DFT results

When Sc2AsPO8 (space group Amm2) is calculated with SevenNet-l3i5 (machine-learned potential), the cell volume V is 306.9 Å³ and the number of atoms in the cell is 24.
When BCa₃O₃₂V₁₂ (space group P1) is calculated with HSE06, the cell volume V (Z = 1) is 608.2 Å³.
We ran PBEsol on AlPd₂Zn (space group Fm3̄m) and found that its cell volume V (Z = 4) is 221.9 Å³.
When AlAs₂Ga₄P₃ (space group Imm2) is calculated with AM05, the cell volume V is 424.7 Å³ and the number of formula units Z is 2.
We ran r²SCAN on CaRhGeN (space group P4/nmm) and found that its cell volume V is 132.1 Å³ and its number of atoms in the cell is 8.
When Ca₃OSi (space group C222₁) is calculated with HSE06, the cell volume V is 840.8 Å³, the number of formula units Z is 8 and the volume per atom is 21.02 Å³.
We ran r²SCAN on CePd2Ga3 (space group P6/mmm) and found that its cell volume V (6 atoms) is 107.6 Å³.
When NbS₄W (space group Cm) is calculated with r²SCAN+D3(BJ), the cell volume V is 221.9 Å³, the number of atoms in the cell is 12 and the volume per atom is 18.49 Å³.
When CuGa₃La (space group I4mm) is calculated with WC, the cell volume V (10 atoms) is 187.8 Å³.
We ran PET-OMat-S (machine-learned potential) on Bi₃In₂SbTe₂ (space group P1) and found that its cell volume V is 273.7 Å³ and its number of atoms in the cell is 8.
We ran PBEsol on CaCo₄LaP₄ (space group P4/mmm) and found that its cell volume V is 144.4 Å³ and its number of atoms in the cell is 10.
When rocksalt zirconium monocarbide is calculated with PET-OMat-S (machine-learned potential), the cell volume V (Z = 4) is 104.5 Å³.